r2SCAN run on UCdPbO6 (Cmmm) (remark: no self-trapped carrier was found) finished: electron self-trapping energy = 0.00 eV